We ran PET-MAD-S 1.6 (machine-learned potential) on Hg6S2TeSe3 (P1) and found that its cell volume V (Z = 1) is 352.6 Å³.
We ran EAM (force field) on Ta3Mo5 (Fmmm) and found that its unit-cell volume (32 atoms) is 523.3 Å³ and its volume per atom is 16.35 Å³.
We ran PET-OMat-S (machine-learned potential) on CuTe (P42/mnm) and found that its unit cell volume is 206.6 Å³ and its number of atoms in the cell is 8.
We ran DFT-r2SCAN on CuCo2FeCr8S16 (R3m) and found that its volume of the unit cell (hexagonal axes) is 1458 Å³ and its number of atoms in the cell is 84.